First-principles data

DFT (r2SCAN) gives Ge<sub>9</sub>Si (I-4m2, tetragonal) a conventional cell volume of 450.2 Å³ and a number of atoms in the cell of 20. rev-vdW-DF2 gives niobium tantalum nitride (NbTaN<sub>2</sub>) (P-3m1, trigonal) a conventional cell volume (4 atoms) of 43.37 Å³ and a volume per atom of 10.84 Å³. r2SCAN+SOC gives zinc tin lead antimonide (Zn<sub>2</sub>SnPbSb<sub>4</sub>) (I-4, tetragonal) a conventional cell volume of 515.7 Å³ and a number of atoms in the cell of 16. r2SCAN+rVV10 gives lead arsenide (Pb<sub>3</sub>As<sub>2</sub>) (R-3m, rhombohedral) a conventional cell volume (hexagonal axes, Z = 3) of 429.6 Å³ and a volume per atom of 28.64 Å³. r2SCAN+SOC predicts that intermetallic Y<sub>3</sub>PdHg<sub>2</sub> (P-3m1, trigonal) has a conventional cell volume of 143.2 Å³ and a number of formula units Z of 1. DFT (r2SCAN) predicts that CoRu2Si3 (P212121) has a conventional cell volume of 297.1 Å³, a number of atoms in the cell of 24 and a volume per atom of 12.38 Å³. DFT (r2SCAN) gives LaAu2Sn2 (I4/mmm) a conventional cell volume of 245.1 Å³ and a number of formula units Z of 2. DFT (r2SCAN) predicts that TiSi<sub>4</sub>C<sub>4</sub>Sn (Cm, monoclinic) has a conventional cell volume of 274.8 Å³ and a number of atoms in the cell of 20. PBE+D3(BJ) gives V<sub>2</sub>PAsS<sub>6</sub> (Cm, monoclinic) a conventional cell volume (Z = 2) of 385.7 Å³. MACE-MPA-0 (machine-learned potential) predicts that GeSb<sub>2</sub>Te<sub>4</sub> (R-3m, rhombohedral) has a conventional cell volume (hexagonal axes) of 639.0 Å³ and a number of atoms in the cell of 21. hybrid DFT (HSE06) predicts that thallium gallium aluminum arsenide (TlGa<sub>2</sub>AlAs<sub>4</sub>) (I-4, tetragonal) has a conventional cell volume of 392.3 Å³ and a number of formula units Z of 2. DFT (r2SCAN) predicts that intermetallic Ta<sub>7</sub>Nb<sub>2</sub>Pd (P-1, triclinic) has a conventional cell volume (10 atoms) of 176.6 Å³. vdW-DF3-opt2 gives half-Heusler TiCoSb a conventional cell volume of 200.4 Å³ and a number of formula units Z of 4. rVV10 gives C<sub>24</sub>H<sub>14</sub>N<sub>2</sub>O<sub>2</sub>S<sub>2</sub> (P2<sub>1</sub>/c, monoclinic) a conventional cell volume (Z = 2) of 873.4 Å³. HSE12s gives strontium calcium germanide (Sr<sub>3</sub>Ca<sub>3</sub>Ge<sub>10</sub>) (C2, monoclinic) a conventional cell volume of 783.9 Å³, a number of formula units Z of 2 and a volume per atom of 24.50 Å³. PBE0 predicts that ZnSeO<sub>3</sub> (Pbca, orthorhombic) has a conventional cell volume (Z = 8) of 555.6 Å³ and a volume per atom of 13.89 Å³. MACE-MPA-0 (machine-learned potential) predicts that vanadium tantalum niobium sulfide (V<sub>2</sub>TaNbS<sub>8</sub>) (Immm, orthorhombic) has a conventional cell volume of 455.8 Å³ and a number of formula units Z of 2. DFT (PBEsol) predicts that BaMgAg2Te2F2 (P4mm) has a conventional cell volume of 169.5 Å³ and a number of formula units Z of 1. DFT (r2SCAN) gives barium indium niobium nitride (BaInNb<sub>2</sub>N<sub>5</sub>) (P2<sub>1</sub>2<sub>1</sub>2<sub>1</sub>, orthorhombic) a conventional cell volume (Z = 4) of 632.5 Å³. DFT (r2SCAN) predicts that zinc indium aluminum oxide (Zn<sub>4</sub>InAlO<sub>7</sub>) (P6<sub>3</sub>/mmc, hexagonal) has a conventional cell volume (Z = 2) of 300.3 Å³ and a volume per atom of 11.55 Å³. DFT (PBE) gives intermetallic V<sub>5</sub>Mo<sub>3</sub>CrSn (Cm, monoclinic) a conventional cell volume of 291.8 Å³ and a number of atoms in the cell of 20. DFT (r2SCAN) predicts that yttrium scandium silicide (Y<sub>3</sub>Sc<sub>2</sub>Si<sub>3</sub>) (P6<sub>3</sub>/mcm, hexagonal) has a conventional cell volume of 360.3 Å³ and a number of formula units Z of 2. DFT (PBEsol) gives intermetallic SrMgZn<sub>2</sub> (R3m, rhombohedral) a conventional cell volume (hexagonal axes) of 295.9 Å³ and a number of formula units Z of 3. DFT (r2SCAN) gives Be2Zn2STe3 (Pmm2) a conventional cell volume of 185.7 Å³ and a number of atoms in the cell of 8. DFT (r2SCAN) predicts that cesium gold mercury selenide (CsAuHgSe<sub>2</sub>) (Cmme, orthorhombic) has a conventional cell volume (20 atoms) of 644.0 Å³. DFT (PBEsol) gives intermetallic TaCu<sub>2</sub>Al (P4mm, tetragonal) a conventional cell volume of 54.79 Å³ and a number of formula units Z of 1. mBEEF predicts that gold rhodium selenide (AuRhSe<sub>2</sub>) (P6<sub>3</sub>/mmc, hexagonal) has a conventional cell volume (Z = 2) of 175.0 Å³. DFT (r2SCAN) gives barium lutetium bismuth oxide (Ba<sub>2</sub>LuBiO<sub>6</sub>) (R-3, rhombohedral) a conventional cell volume (hexagonal axes) of 465.0 Å³ and a number of formula units Z of 3. r2SCAN+D3(BJ) predicts that BiSb5SeTe8 (Cm) has a conventional cell volume of 983.1 Å³ and a number of atoms in the cell of 30. DFT (PBE) gives hexagonal Hf2SrBaS6 (P-6m2) a conventional cell volume of 252.2 Å³ and a number of formula units Z of 1. SOGGA predicts that Nb<sub>4</sub>B<sub>2</sub>SnO (P-6m2, hexagonal) has a conventional cell volume of 110.0 Å³ and a number of atoms in the cell of 8. DFT (r2SCAN) gives Ga2Al2P3Sb (R3m) a conventional cell volume (hexagonal axes) of 538.4 Å³, a number of formula units Z of 3 and a volume per atom of 22.43 Å³.